Calculated properties

Compound, Symmetry, Functional, Remark, Magnetic moment per formula unit [μB]
Eu2B5O9(OH)·H2O, P1, r²SCAN, -, 14.00
Cs3Pa2O5F2, I4/mmm, r²SCAN, -, 0.00
AlCoPtNi, Pmmm, GGA-PBEsol, another spin order may be lower, 1.72
In2ThI6, P2_1/c, r2SCAN+rVV10, -, 0.00
Ag3PS4, Pmn2_1, r2SCAN+rVV10, -, 0.00
Co2NiIr2Al5, Cm, HSE, another spin order may be lower, 2.39
layered perovskite Sr2MoO4, I4/mmm, r²SCAN, -, 0.00
YTi2N3, P-3m1, r²SCAN, -, 0.00
Pt5SnSi, P4/mmm, r²SCAN, -, 0.00
CrVO3, R3c, r²SCAN, other calculations of this phase find no net moment, 1.0
TiPd3Be2, P4/mmm, r²SCAN, -, 0.00
RhNb2O7, Pnna, r2SCAN+rVV10, the magnetic order is undecided, 1.0
LaMg5Ga2, Amm2, r2SCAN+rVV10, -, 0.00
BaSnF6, R-3, r²SCAN, -, 0.00
monoclinic FeAsO4, -, r2SCAN+rVV10, -, 0.00
Li4MgN2, R-3m, r²SCAN, -, 0.00
Li4Sr3Ge2N6, C2/m, HSEsol, -, 0.00
CuCrAsBr, R3m, GGA-PBE, another spin order may be lower, 3.0
NiTi11O24, Immm, r2SCANh, -, 0.00
CsDyZnTe3, Cmcm, GGA-PBE, 4f moments left out, 0.00
Cs2MgSiO4, Cmc21, GGA-PBE, -, 0.00
CaLaCo, Cmcm, r²SCAN, -, 0.00
CoTaO4, P2/c, r²SCAN, -, 0.00
Mn3Sn, P6_3/mmc, r2SCANh, in its own antiferromagnetic order, 0.00